Calculated properties

crystal  space group  functional  result
VNbO₅  P4/nmm  vdW-DF2  volume of the unit cell (Z = 2) 203.3 Å³
Ra₄ZrTi₂SnO₁₂  R3m  HSE06  unit cell volume (hexagonal axes, Z = 3) 840.0 Å³; volume per atom 14.00 Å³